DFT results

BiScO3 in C2/c
functional: r2SCAN
magnetic moment per formula unit: 0.00 μB

TaW2B2 in P4/mbm
functional: r2SCAN
total magnetic moment: 0.00 μB/formula unit

MoZr3N5 in Cmcm, No. 63
functional: r2SCAN
net moment: 0.00 μB/formula unit

Pd3Se4 in Fd-3m, No. 227
functional: r2SCAN
magnetic moment per formula unit: 0.00 μB

Na2LiBr3 in Cmc21
functional: PBE
net magnetic moment: 0.00 μB/formula unit

MnRb3F6 in I4/mmm, No. 139
functional: PBE
remark: another spin order may be lower
net moment per formula unit: 4.0 μB

Cu5Co2 in R-3m, No. 166
functional: PBEsol
remark: another spin order may be lower
total spin moment: 3.16 μB per formula unit

FeWN2 in P-6m2
functional: PBEsol
total spin moment: 0.00 μB per formula unit

Sn2CaSe4F2 in R-3m, No. 166
functional: r2SCAN+rVV10
total spin moment: 0.00 μB/formula unit

Fe5Ge in P-3m1
functional: SOGGA
total magnetic moment: 9.96 μB/formula unit

Th2RbP3 in P-3m1, No. 164
functional: r2SCAN+rVV10
net magnetic moment: 0.00 μB/formula unit

In2Ag4Gd in I4/mmm, No. 139
functional: r2SCAN
magnetic moment: 0.00 μB per formula unit